| Crystal | Space group | Theory | Result |
|---|---|---|---|
| rubidium tetrafluoroaluminate (RbAlF4) | P4/mbm, #127 | r²SCAN+rVV10 | cell volume V (12 atoms) 160.9 Å³; volume per atom 13.41 Å³ |
| MgAuP | P63/mmc, #194 | DFT-PBEsol | cell volume V 107.7 Å³; number of formula units Z 2; volume per atom 17.95 Å³ |
| LaAlSi | I41md, #109 | PBEsol+D3(BJ) | cell volume V (12 atoms) 258.0 Å³ |
| MoPd3 | P63/mmc, #194 | DFT-r2SCAN | cell volume V (Z = 2) 118.9 Å³ |
| Ca3SnF2 | Cmcm, #63 | DFT-r2SCAN | cell volume V 548.5 Å³; number of atoms in the cell 24; volume per atom 22.86 Å³ |
| ZnV2O6 | C2 | PET-OMAD-S (machine-learned potential) | cell volume V (Z = 2) 244.5 Å³ |
| Tb3NS3 | Pnma, #62 | DFT-HSE06 | cell volume V 593.6 Å³; number of atoms in the cell 28 |
| ZrGaSi | P-6m2, #187 | PET-OMAD-S (machine-learned potential) | cell volume V (3 atoms) 50.29 Å³ |
| Ti6CuTeSe | P-6 | DFT-PBEsol | cell volume V 145.8 Å³; number of formula units Z 1; volume per atom 16.20 Å³ |
| In2GeS | I-42d, #122 | PET-OMAD-S (machine-learned potential) | cell volume V 440.9 Å³; number of atoms in the cell 16 |
| SnGe3 | R3m, #160 | PET-MAD-S 1.6 (machine-learned potential) | cell volume V (hexagonal axes) 626.0 Å³; number of formula units Z 6 |
| wolframite-type scandium orthotantalate | - | DFT-PBEsol | cell volume V 139.2 Å³; number of atoms in the cell 12 |
| LaZr2Ir2 | I4/mmm, #139 | mBEEF | cell volume V 222.7 Å³; number of formula units Z 2 |
| GeBiS | C2/m, #12 | rev-vdW-DF2 | cell volume V (12 atoms) 323.5 Å³ |
| disilicon dinitride oxide (Si2N2O) | Cmc21, #36 | DFT-PBEsol | cell volume V (20 atoms) 240.0 Å³ |
| fluorite-type PtGa2 | Fm-3m | DFT-PBEsol | cell volume V 210.6 Å³; number of formula units Z 4 |
| Sr2C3 | Pnnm | DFT-PBEsol | cell volume V (Z = 2) 195.1 Å³ |
| RaAs2O6 | P-31m, #162 | DFT-HSE06 | cell volume V (Z = 1) 125.7 Å³ |
| Zr5Pb3 | P63/mcm, #193 | optB86b-vdW | cell volume V (Z = 2) 372.8 Å³ |
| CaZnSn | F-43m, #216 | r²SCAN+D3(BJ)-ATM | cell volume V 290.7 Å³; number of formula units Z 4 |
| Pd3Al | Pm-3m, #221 | DFT-PBE | cell volume V (4 atoms) 59.59 Å³; volume per atom 14.90 Å³ |
| CaThI6 | P-31c | r²SCAN+rVV10 | cell volume V 691.7 Å³; number of formula units Z 2 |
| Au4SnO4 | P42/n, #86 | DFT-r2SCAN | cell volume V (Z = 2) 308.0 Å³ |
| NaClF6 | R-3 | DFT-HSE06 | cell volume V (hexagonal axes) 320.0 Å³; number of formula units Z 3; volume per atom 13.33 Å³ |
| Ti2NbAl5 | I4/mmm, #139 | DFT (LDA) | cell volume V (16 atoms) 244.4 Å³; volume per atom 15.27 Å³ |
| monoclinic cobalt monogermanide | - | DFT-r2SCAN | cell volume V 207.4 Å³; number of formula units Z 8 |
| In3Au2P5 | P4/mmm, #123 | PET-OMat-S (machine-learned potential) | cell volume V 216.8 Å³; number of atoms in the cell 10 |
| Na2CrTi3(PO4)6 | P1 | r²SCAN+U | cell volume V 452.5 Å³; number of atoms in the cell 36 |
| In3Ga2P5 | Imm2, #44 | DFT (LDA) | cell volume V (20 atoms) 454.1 Å³; volume per atom 22.71 Å³ |
| Ge3SSe5 | P31m, #157 | DFT (LDA) | cell volume V 187.7 Å³; number of atoms in the cell 9 |
| ZrTiGe2 | R-3m | DFT-PBE | cell volume V (hexagonal axes) 228.4 Å³; number of formula units Z 3; volume per atom 19.03 Å³ |
| MgScPt | Cmcm, #63 | DFT-HSE06 | cell volume V (Z = 4) 224.2 Å³ |